With PET-OMAD-S (machine-learned potential), we obtain for Cd5S3Te2 in R3m (remark: without LO-TO splitting) a maximum zone-center phonon frequency (no LO-TO splitting) of 287 cm^-1.

Calculations on tetragonal UIr₂Si₂ in I4/mmm with r2SCAN meta-GGA yield a reflectivity for light of wavelength 450 nm of 50 %, a reflectivity for light of wavelength 550 nm of 51 %, a reflectivity for light of wavelength 633 nm of 51 % and a reflectivity for light of wavelength 650 nm of 51 %.